Simulation summary

BaBiInS4 (Pnma) / r²SCAN+rVV10 / net magnetic moment per formula unit: 0.00 μB
monoclinic LiPt2Cu (P2/m) / r2SCAN meta-GGA / net magnetic moment per formula unit: 0.00 μB
orthorhombic ReRhSi (Pnma) / r2SCAN meta-GGA / net magnetic moment per formula unit: 0.00 μB
Pd6S (P21/c) / r2SCAN meta-GGA / net magnetic moment per formula unit: 0.00 μB
trigonal CaGe3HCl5 (P3m1) / vdW-DF-cx / net magnetic moment per formula unit: 0.00 μB
cubic Ag3VS4 (P-43m) / r²SCAN+rVV10 / net magnetic moment per formula unit: 0.00 μB
tetragonal LiBaO (P4/nmm) / r2SCAN meta-GGA / net magnetic moment per formula unit: 0.00 μB
tetragonal HgBe3Te4 (I-42m) / HSEsol / net magnetic moment per formula unit: 0.00 μB